Calculated properties

r²SCAN+rVV10 predicts that amorphous Si30Sn27Ga23In20 oxide (remark: a learned potential made the glass) has a mean Born charge (Ga) of 2.96 e, a mean Born charge (In) of 3.29 e, a mean Born charge (O) of -1.91 e, a mean Born charge (Si) of 3.32 e and a mean Born charge (Sn) of 3.92 e.
r²SCAN+rVV10 predicts that amorphous Si58B42 oxynitride with 18% N (remark: a learned potential made the glass) has a mean Born charge (B) of 2.19 e, a mean Born charge (N) of -1.91 e, a mean Born charge (O) of -1.65 e and a mean Born charge (Si) of 3.22 e.
r²SCAN+rVV10 gives glassy zirconium titanium niobium tellurium oxide (Zr0.64Ti0.08Nb0.06Te0.22O2.03) (remark: a learned potential made the glass) a mean Born charge (Nb) of 5.80 e, a mean Born charge (O) of -2.48 e, a mean Born charge (Te) of 4.39 e, a mean Born charge (Ti) of 4.73 e and a mean Born charge (Zr) of 5.25 e.
r²SCAN+rVV10 gives glassy silicon phosphorus germanium oxide (Si0.71P0.18Ge0.11O2.09) (remark: a learned potential made the glass) a mean Born charge (Ge) of 3.33 e, a mean Born charge (O) of -1.57 e, a mean Born charge (P) of 3.42 e and a mean Born charge (Si) of 3.25 e.
r²SCAN+rVV10 gives glassy silicon aluminum oxide (Si0.67Al0.33O1.835) (remark: a learned potential made the glass) a mean Born charge (Al) of 2.61 e, a mean Born charge (O) of -1.62 e and a mean Born charge (Si) of 3.16 e.
r²SCAN+rVV10 gives amorphous Sn65In35 oxide (remark: a learned potential made the glass) a mean Born charge (In) of 3.38 e, a mean Born charge (O) of -2.10 e and a mean Born charge (Sn) of 4.11 e.
r²SCAN+rVV10 predicts that glassy Ti-Hf-Zr-O (cation ratio Ti:Hf:Zr = 39:37:24) (remark: a learned potential made the glass) has a mean Born charge (Hf) of 5.18 e, a mean Born charge (O) of -2.55 e, a mean Born charge (Ti) of 4.84 e and a mean Born charge (Zr) of 5.35 e.
r²SCAN+rVV10 predicts that glassy Ge-Te-Se (29 at.% Te and 23 at.% Se, balance Ge) (remark: a learned potential made the glass) has a mean Born charge (Ge) of 2.18 e, a mean Born charge (Se) of -2.15 e and a mean Born charge (Te) of -1.92 e.
r²SCAN+rVV10 predicts that glassy tantalum lanthanum niobium oxide (Ta0.5La0.25Nb0.25O2.25) (remark: a learned potential made the glass) has a mean Born charge (La) of 4.51 e, a mean Born charge (Nb) of 5.77 e, a mean Born charge (O) of -2.43 e and a mean Born charge (Ta) of 5.86 e.
r²SCAN+rVV10 predicts that amorphous Al75Hf15Sr10 oxide (remark: a learned potential made the glass) has a mean Born charge (Al) of 2.74 e, a mean Born charge (Hf) of 4.40 e, a mean Born charge (O) of -1.95 e and a mean Born charge (Sr) of 2.50 e.
r²SCAN+rVV10 predicts that glassy SiAlBSrON (24.4 at.% Si, 6.3 at.% Al, 5.9 at.% B, 5.5 at.% Sr, 29 at.% O and 29 at.% N) (remark: a learned potential made the glass) has a mean Born charge (Al) of 2.73 e, a mean Born charge (B) of 1.96 e, a mean Born charge (N) of -2.22 e, a mean Born charge (O) of -1.89 e, a mean Born charge (Si) of 3.14 e and a mean Born charge (Sr) of 2.49 e.
r²SCAN+rVV10 predicts that glassy aluminum silicon calcium oxide (Al0.72Si0.18Ca0.1O1.54) (remark: a learned potential made the glass) has a mean Born charge (Al) of 2.73 e, a mean Born charge (Ca) of 2.39 e, a mean Born charge (O) of -1.80 e and a mean Born charge (Si) of 3.14 e.
r²SCAN+rVV10 gives amorphous Ti71Bi29 oxide (remark: a learned potential made the glass) a mean Born charge (Bi) of 4.61 e, a mean Born charge (O) of -2.70 e and a mean Born charge (Ti) of 5.16 e.
r²SCAN+rVV10 predicts that amorphous Zn46Mg28Hf21In5 oxide (remark: a learned potential made the glass) has a mean Born charge (Hf) of 4.69 e, a mean Born charge (In) of 3.12 e, a mean Born charge (Mg) of 2.05 e, a mean Born charge (O) of -2.14 e and a mean Born charge (Zn) of 2.05 e.
r²SCAN+rVV10 predicts that glassy silicon boron titanium oxide (Si0.59B0.23Ti0.18O1.885) (remark: a learned potential made the glass) has a mean Born charge (B) of 2.31 e, a mean Born charge (O) of -1.71 e, a mean Born charge (Si) of 3.44 e and a mean Born charge (Ti) of 3.67 e.
r²SCAN+rVV10 predicts that glassy SiAlON (27.7 at.% Si, 8.8 at.% Al, 53.4 at.% O and 10.2 at.% N) (remark: a learned potential made the glass) has a mean Born charge (Al) of 2.73 e, a mean Born charge (N) of -2.04 e, a mean Born charge (O) of -1.72 e and a mean Born charge (Si) of 3.20 e.
r²SCAN+rVV10 gives glassy tantalum zinc titanium germanium oxide (Ta0.52Zn0.19Ti0.17Ge0.12O2.07) (remark: a learned potential made the glass) a mean Born charge (Ge) of 4.00 e, a mean Born charge (O) of -2.39 e, a mean Born charge (Ta) of 6.17 e, a mean Born charge (Ti) of 4.81 e and a mean Born charge (Zn) of 2.37 e.
r²SCAN+rVV10 predicts that glassy indium germanium hafnium oxide (In0.65Ge0.22Hf0.13O1.675) (remark: a learned potential made the glass) has a mean Born charge (Ge) of 3.51 e, a mean Born charge (Hf) of 4.82 e, a mean Born charge (In) of 3.31 e and a mean Born charge (O) of -2.11 e.
r²SCAN+rVV10 gives glassy tantalum lanthanum hafnium oxide (Ta0.5La0.31Hf0.19O2.095) (remark: a learned potential made the glass) a mean Born charge (Hf) of 5.04 e, a mean Born charge (La) of 4.37 e, a mean Born charge (O) of -2.45 e and a mean Born charge (Ta) of 5.62 e.
r²SCAN+rVV10 gives glassy SiMgON (34.3 at.% Si, 6 at.% Mg, 29.8 at.% O and 29.8 at.% N) (remark: a learned potential made the glass) a mean Born charge (Mg) of 2.11 e, a mean Born charge (N) of -2.21 e, a mean Born charge (O) of -1.88 e and a mean Born charge (Si) of 3.19 e.
r²SCAN+rVV10 gives amorphous Hf36Sc26Zr23Al15 oxide (remark: a learned potential made the glass) a mean Born charge (Al) of 3.00 e, a mean Born charge (Hf) of 4.94 e, a mean Born charge (O) of -2.45 e, a mean Born charge (Sc) of 3.81 e and a mean Born charge (Zr) of 5.04 e.
r²SCAN+rVV10 predicts that amorphous Si67Zr18Al15 oxide (remark: a learned potential made the glass) has a mean Born charge (Al) of 2.73 e, a mean Born charge (O) of -1.76 e, a mean Born charge (Si) of 3.29 e and a mean Born charge (Zr) of 4.32 e.
r²SCAN+rVV10 predicts that glassy silicon sodium barium oxide (Si0.65Na0.22Ba0.13O1.54) (remark: a learned potential made the glass) has a mean Born charge (Ba) of 2.54 e, a mean Born charge (Na) of 1.08 e, a mean Born charge (O) of -1.66 e and a mean Born charge (Si) of 3.06 e.
r²SCAN+rVV10 gives glassy tin gallium tungsten oxide (Sn0.63Ga0.27W0.1O1.965) (remark: a learned potential made the glass) a mean Born charge (Ga) of 3.17 e, a mean Born charge (O) of -2.04 e, a mean Born charge (Sn) of 4.14 e and a mean Born charge (W) of 5.59 e.